La2Ni4AuSi3 (P-4m2)
functional: r2SCAN meta-GGA
reflectivity at 450 nm: 44 %
reflectivity at 550 nm: 54 %
reflectivity at 633 nm: 56 %
reflectivity at 650 nm: 55 %

MgSn3Zn2O6 (Cmm2)
functional: HSE06+D3(BJ)
computed energy gap: 1.19 eV